DFT results

| compound | symmetry | functional | result |
|---|---|---|---|
| rock-salt scandium(III) nitride | - | DFT-PBEsol | unit cell volume (Z = 4) 89.07 Å³; volume per atom 11.13 Å³ |
| Pt7Ag | Fm-3m | EAM (force field) | unit cell volume (32 atoms) 481.2 Å³ |
| UTh₃C₄ | No. 65 | DFT-PBEsol | unit cell volume (Z = 2) 277.3 Å³; volume per atom 17.33 Å³ |
| Ga₃CuAs₂Se₂ | No. 115 | r2SCAN+D4 | unit cell volume 176.3 Å³; number of formula units Z 1 |
| CuAu-ordered copper aluminium disulphide | - | DFT-PBEsol | unit cell volume (4 atoms) 72.64 Å³ |
| Co₆ZrHfB | No. 99 | DFT-PBE | unit cell volume (Z = 1) 108.8 Å³ |
| InGeAsO6 | P312 | DFT-r2SCAN | unit cell volume 94.41 Å³; number of atoms in the cell 9 |
| Cu₂CaO₄ | No. 88 | DFT-r2SCAN | unit cell volume (28 atoms) 305.8 Å³ |
| ZrSe2 | R3m | rVV10 | unit cell volume (hexagonal axes) 233.5 Å³; number of atoms in the cell 9 |
| Pd₅Rh | No. 123 | DFT-PBEsol | unit cell volume (Z = 1) 86.25 Å³; volume per atom 14.38 Å³ |
| ordered LaP₀.₅As₀.₅ | No. 166 | DFT-PBEsol | unit cell volume (hexagonal axes, 12 atoms) 331.0 Å³ |
| alpha-copper indium selenide | - | DFT-PBE | unit cell volume 406.8 Å³; number of formula units Z 4 |